Simulation summary

| compound | symmetry | theory | result |
|---|---|---|---|
| rhombohedral Ag₂UTcO₆ | R-3 | r2SCAN | theoretical smallest direct band-gap energy Eg,dir 0.65 eV |
| GeF2 | P212121 | HSE06 | theoretical smallest direct band-gap energy Eg,dir 5.56 eV |
| orthorhombic Na₂AgSb | Cmcm | HSE06 | theoretical smallest direct band-gap energy Eg,dir 1.15 eV |
| orthorhombic K₃Au₃Bi₂ | Pmmn | HSE06 | theoretical smallest direct band-gap energy Eg,dir 0.99 eV |
| Li4EuTe3 | R-3m | PBE | theoretical smallest direct band-gap energy Eg,dir 0.32 eV |
| tetragonal BaTaPN₄ | I-4 | HSE06 | theoretical smallest direct band-gap energy Eg,dir 3.95 eV |
| rhombohedral Zn₃SiO₅ | R3m | HSE06 | theoretical smallest direct band-gap energy Eg,dir 4.52 eV; density 3.84 g/cc |
| orthorhombic aluminum oxyfluoride (AlOF) | Pnma | HSE06 | theoretical smallest direct band-gap energy Eg,dir 7.30 eV; density 3.40 g/cc; decomposition energy ΔEd (compound minus competing phases) 76 meV atom⁻¹ |